DFT results

Compound  Symmetry  Functional  r2SCAN pairing gap variation over the Fermi surface, with spin-orbit correction if any [%]  r2SCAN London penetration depth λL in the clean limit, including any SOC correction [nm]  r2SCAN superconducting coherence length in the clean limit, including any spin-orbit correction [nm]  r2SCAN λ⟨ω²⟩ with spin-orbit correction where applied [meV²]  r2SCAN logarithmically averaged phonon energy ħω_log, with the spin-orbit coupling correction if any [meV]  Thermodynamic critical field Hc at 0 K [mT]
ScZr4N4  I4/m, No. 87  r2SCAN meta-GGA  90  62  35  1251  34.2  115